Calculated properties

Calculations on TiV3 [Cmmm, orthorhombic] with r2SCAN yield a current spin polarization (I_maj − I_min)/(I_maj + I_min) of 0.00 %, a minimum plasma energy ħω_p over all directions of 3.11 eV, a free-carrier plasma frequency along the direction where it is highest of 4.63 eV, a resistivity scaling figure of merit ρ0 × λ of 8.7 10⁻¹⁶ Ω m², a resistivity × electron MFP, best axis of 6.9 10⁻¹⁶ Ω m² and a (ρλ)_max (worst axis) of 15.4 10⁻¹⁶ Ω m². Calculations on KTa2RuTe3 [Pm] with r2SCAN yield a current spin polarization (I_maj − I_min)/(I_maj + I_min) of 0.00 %, a minimum plasma energy ħω_p over all directions of 0.21 eV, a largest principal component of the r2SCAN plasma frequency tensor of 1.19 eV, a resistivity scaling figure of merit ρ0 × λ of 180.1 10⁻¹⁶ Ω m², a resistivity × electron MFP, best axis of 68.2 10⁻¹⁶ Ω m² and a r.m.s. velocity on the Fermi surface of 1.73 10⁵ m/s. With r²SCAN+rVV10, we obtain for SnSb5Te4 [I4/mmm, tetragonal] a current spin polarization (I_maj − I_min)/(I_maj + I_min) of 0.00 %, a r.m.s. velocity on the Fermi surface of 10.54 10⁵ m/s, a minimum plasma energy ħω_p over all directions of 6.25 eV, a resistivity scaling figure of merit ρ0 × λ of 11.3 10⁻¹⁶ Ω m², a resistivity × electron MFP, best axis of 11.0 10⁻¹⁶ Ω m² and a (ρλ)_max (worst axis) of 12.2 10⁻¹⁶ Ω m². Calculations on NbMo3 [Fm-3m, cubic] with r²SCAN+rVV10 yield a current spin polarization (I_maj − I_min)/(I_maj + I_min) of 0.00 %, a r.m.s. velocity on the Fermi surface of 7.99 10⁵ m/s, a minimum plasma energy ħω_p over all directions of 7.61 eV, a resistivity scaling figure of merit ρ0 × λ of 7.3 10⁻¹⁶ Ω m², a resistivity × electron MFP, best axis of 7.3 10⁻¹⁶ Ω m² and a (ρλ)_max (worst axis) of 7.3 10⁻¹⁶ Ω m². Calculations on Nb4H3Se2S6 [P-6m2, hexagonal] with r²SCAN+rVV10 yield a current spin polarization (I_maj − I_min)/(I_maj + I_min) of 27 %, a r.m.s. velocity on the Fermi surface of 1.62 10⁵ m/s, a minimum plasma energy ħω_p over all directions of 0.14 eV, a resistivity scaling figure of merit ρ0 × λ of 149.1 10⁻¹⁶ Ω m², a resistivity × electron MFP, best axis of 101.6 10⁻¹⁶ Ω m² and an ωp (E ∥ a) of 1.04 eV. With r2SCAN, we obtain for Ta3S2 [Aem2, orthorhombic] a current spin polarization (I_maj − I_min)/(I_maj + I_min) of 0.00 %, a minimum plasma energy ħω_p over all directions of 0.24 eV, a free-carrier plasma frequency along the direction where it is highest of 0.72 eV, a resistivity scaling figure of merit ρ0 × λ of 289.2 10⁻¹⁶ Ω m², a resistivity × electron MFP, best axis of 201.2 10⁻¹⁶ Ω m² and a r.m.s. velocity on the Fermi surface of 1.82 10⁵ m/s. With r2SCAN, we obtain for Mn3Ni5 [Cmmm, orthorhombic] a current spin polarization (I_maj − I_min)/(I_maj + I_min) of 28 %, a minimum plasma energy ħω_p over all directions of 3.29 eV, a free-carrier plasma frequency along the direction where it is highest of 3.79 eV, a resistivity scaling figure of merit ρ0 × λ of 13.6 10⁻¹⁶ Ω m², a resistivity × electron MFP, best axis of 11.1 10⁻¹⁶ Ω m² and a (ρλ)_max (worst axis) of 17.7 10⁻¹⁶ Ω m². With r2SCAN, we obtain for Sc2AgAl [Fm-3m, cubic] a current spin polarization (I_maj − I_min)/(I_maj + I_min) of 0.00 %, a minimum plasma energy ħω_p over all directions of 3.48 eV, a free-carrier plasma frequency along the direction where it is highest of 3.48 eV, a resistivity scaling figure of merit ρ0 × λ of 17.4 10⁻¹⁶ Ω m², a resistivity × electron MFP, best axis of 17.4 10⁻¹⁶ Ω m² and a (ρλ)_max (worst axis) of 17.4 10⁻¹⁶ Ω m². With r2SCAN, we obtain for Rh5Al2Si [Pbam, orthorhombic] a current spin polarization (I_maj − I_min)/(I_maj + I_min) of 0.00 %, a minimum plasma energy ħω_p over all directions of 2.15 eV, a free-carrier plasma frequency along the direction where it is highest of 3.46 eV, a resistivity scaling figure of merit ρ0 × λ of 23.4 10⁻¹⁶ Ω m², a resistivity × electron MFP, best axis of 15.0 10⁻¹⁶ Ω m² and a (ρλ)_max (worst axis) of 33.8 10⁻¹⁶ Ω m².